Calculated properties

r²SCAN predicts that ZrNi2Al (space group P6_3/mmc) has a unit cell volume of 115.8 Å³, a number of formula units Z of 2 and a volume per atom of 14.47 Å³.
r²SCAN gives Ba2InSbTe5 (space group Pnma) a unit cell volume (Z = 4) of 1380 Å³.
r²SCAN predicts that Ga3WN5 (space group Cmc21) has a unit cell volume of 1532 Å³ and a number of atoms in the cell of 144.
r²SCAN+rVV10 gives La5Sb3 (space group P6_3/mcm) a volume of the unit cell (Z = 2) of 522.9 Å³.
GGA-PBEsol predicts that Ra2YSbO6 (space group Fm-3m) has a unit cell volume of 609.7 Å³ and a number of formula units Z of 4.
EAM (force field) gives TiAg (space group Fd-3m) a unit-cell volume (32 atoms) of 565.4 Å³.
r²SCAN+U gives Ni3MoO6 (space group R3) a volume of the conventional unit cell (hexagonal axes) of 307.8 Å³ and a number of atoms in the cell of 30.
GGA-PBEsol gives ordered CdSe0.5S0.25Te0.25 (space group Pm) a cell volume (8 atoms) of 227.7 Å³.
GGA-PBE predicts that Nb2GeSn (space group P-6m2) has a conventional cell volume of 76.13 Å³, a number of formula units Z of 1 and a volume per atom of 19.03 Å³.
r²SCAN predicts that γ-MgAgSb has a conventional cell volume of 275.4 Å³ and a number of formula units Z of 4.
r²SCAN+D4 predicts that Cu6ZnAl (space group P-6m2) has a cell volume (Z = 1) of 94.54 Å³ and a volume per atom of 11.82 Å³.
r²SCAN+rVV10 gives BaLuGaO2S2 (space group Pnma) a volume of the conventional unit cell of 573.7 Å³ and a number of formula units Z of 4.
r²SCAN gives YFe2GeSi (space group I4mm) (remark: doubtful: it relaxed to a cell whose proportions differ from the given one's by over 8%) a cell volume (10 atoms) of 161.1 Å³.
r²SCAN predicts that Zn2ZrGeN4 (space group Pmn2_1) has a cell volume V (16 atoms) of 198.7 Å³.
vdW-DF-cx gives wolframite NiWO4 a conventional cell volume (12 atoms) of 125.4 Å³.
r²SCAN+rVV10 predicts that KTl2UBr8 (space group P2/m) has a cell volume of 470.8 Å³ and a number of formula units Z of 1.
GGA-PBEsol gives SnGe3 (space group P-3m1) a volume of the conventional unit cell of 205.4 Å³ and a number of atoms in the cell of 8.
r²SCAN+rVV10 predicts that AlCO4 (space group P-1) has a volume of the unit cell (Z = 4) of 272.9 Å³ and a volume per atom of 11.37 Å³.
MACE-MPA-0 (a learned potential that was trained on PBE), at its own relaxed structure and not DFT's predicts that CsCl-type HfRh has a unit cell volume (2 atoms) of 35.06 Å³.
HSE12 gives CsRb3Gd4O8 (space group R-3m) a unit cell volume (hexagonal axes) of 867.4 Å³ and a number of formula units Z of 3.
GFN1-xTB (tight binding) gives In3PAs2 (space group P6_3mc) a volume of the conventional unit cell (12 atoms) of 330.3 Å³ and a volume per atom of 27.53 Å³.
GGA-PBEsol gives Ca5PdAg4 (space group P4/mmm) a unit cell volume (10 atoms) of 234.0 Å³.
r²SCAN gives La2Pa4O13 (space group C2/m) a volume of the conventional unit cell (38 atoms) of 495.9 Å³.
MS2 gives Ti3AsN (space group P6_3/mmc) a unit-cell volume of 136.3 Å³ and a number of atoms in the cell of 10.
GGA-PBEsol gives ordered Ta0.5Nb0.5W (space group P2/m) a volume of the conventional unit cell (4 atoms) of 65.88 Å³.
r²SCAN gives CaCoC2H (space group Amm2) a unit-cell volume (10 atoms) of 100.6 Å³ and a volume per atom of 10.06 Å³.
PET-MAD-S 1.6 (machine-learned potential) gives MgCdSe2 (space group R3m) a cell volume (hexagonal axes) of 330.4 Å³, a number of formula units Z of 3 and a volume per atom of 27.53 Å³.
r²SCAN gives TaSi3C2Ge2 (space group Cmm2) a volume of the conventional unit cell (Z = 2) of 248.9 Å³ and a volume per atom of 15.55 Å³.
PBE+D3 predicts that Zr2SnC MAX phase has a unit cell volume of 140.8 Å³, a number of formula units Z of 2 and a volume per atom of 17.60 Å³.
GGA-PBEsol gives MnCr2SiSe6 (space group R3) a cell volume (hexagonal axes, Z = 3) of 578.3 Å³ and a volume per atom of 19.28 Å³.
r²SCAN predicts that Y2CoC (space group Immm) has a volume of the conventional unit cell (8 atoms) of 164.0 Å³.
MACE-MPA-0 (machine-learned potential) gives NbTiV2O8 (space group Imm2) a unit-cell volume of 266.5 Å³, a number of atoms in the cell of 24 and a volume per atom of 11.10 Å³.